Simulation summary

DFT (r2SCAN) gives the Mössbauer hyperfine parameters of 119Sn in NiRh₂Sn₄ in #12 a mean isomer shift against CaSnO3 or SnO2 of 1.98 mm/s. r²SCAN+U+rVV10 gives Rb₂NiBr₆ in #225 a field gradient Vzz (Rb) of 0.00 ×10²¹ V/m², a field gradient Vzz (Ni) of 0.00 ×10²¹ V/m², a field gradient Vzz (Br) of 42.1 ×10²¹ V/m², a field gradient's asymmetry (Br) of 0.00, a quadrupole coupling size (Br) of 314 MHz and a highest NQR line (Br) of 157 MHz. DFT (r2SCAN) gives a neutral sulfur-on-selenium antisite defect (S_Se) (site 1 of 3) in TaSn₂S₃Se₃ in #156 (36-site supercell, all Δμ = 0 relative to the elemental phases) (remark: doubtful: it includes the strain energy of another functional's geometry) a formation energy of -0.3 eV. AM05 predicts that Hf₃MnPd₂ in #99 has a density of states within about 0.4 eV of the Fermi level of 0.705 states/eV per atom, a spin polarisation near the Fermi level of -5.57 % and a largest spin moment on one atom of 3.273 μB.